Simulation summary

[DFT-r2SCAN] Pu2Si3 (Fmmm): magnetic moment = 0.00 μB per formula unit
[DFT-r2SCAN] MgCoGe (P4/nmm, tetragonal) (remark: the magnetic order is undecided): magnetic moment = 0.00 μB per formula unit
[DFT-r2SCAN] BiSI (I41md): magnetic moment = 0.00 μB per formula unit
[DFT-HSE06] LiBiTi2O6 (R3, rhombohedral): magnetic moment = 0.00 μB per formula unit
[DFT-PBEsol] double perovskite LiLa2RuO6: magnetic moment = 0.00 μB per formula unit
[r²SCAN+rVV10] Li2HgBi (I4/mmm, tetragonal): magnetic moment = 0.00 μB per formula unit
[DFT-r2SCAN] cobalt distannide (CoSn2) (Cmce, orthorhombic): magnetic moment = 0.00 μB per formula unit
[DFT-r2SCAN] YCo4Ni8 (I4/mmm, tetragonal): magnetic moment = 11.89 μB per formula unit